According to SevenNet-l3i5 (machine-learned potential), NbCoNiAl (P4/nmm, tetragonal) has an energy per atom referenced to the F-43m atomic arrangement of -24.85 meV per atom.